Simulation summary

Task: estimate the r²SCAN result for Zr2RuPdSb2 [I-42d, tetragonal].
Answer: m_h (∥ ab) 0.74 m0 and m_h* along c 0.78 m0

Task: estimate the r2SCAN+rVV10 result for Ge(SH)2S [Imm2, orthorhombic].
Answer: effective mass of holes in the a direction 0.45 m0, hole effective mass along [010] 2.6 m0 and m_h* along c 4.7 m0

Q: What does r²SCAN give for potassium tetrafluoroaluminate (KAlF4) [P4/mmm, tetragonal]?
A: The m_h (∥ ab) is 9.6 m0 and the m_h* along c is 3.4 m0.

Task: estimate the r2SCAN+U result for Mg2CrO4 [C2/c, monoclinic].
Answer: effective mass of holes at 11° to the bc-plane normal 1.7 m0, hole effective mass along [010] 11 m0 and m* of holes at 11° from the c-axis 15 m0

Task: estimate the r2SCAN+U+rVV10 result for (NH4)2CrCl5·H2O [Pnma].
Answer: m_h* along c 2.9 m0 and effective mass of holes in the a direction 3.1 m0

Q: What does r²SCAN give for Na2BeGeAs2 [P3m1]?
A: The m_h (∥ ab) is 1.5 m0 and the m_h* along c is 0.30 m0.

Task: estimate the r2SCAN+U result for Y2BiFeO7 [Imma, orthorhombic].
Answer: effective mass of holes in the a direction 1.4 m0, hole effective mass along [010] 1.8 m0 and m_h* along c 12 m0

Task: estimate the r²SCAN result for CaIrO3-type magnesium metagermanate.
Answer: m_h* along c 1.1 m0, hole effective mass along [010] 3.3 m0 and effective mass of holes in the a direction 3.3 m0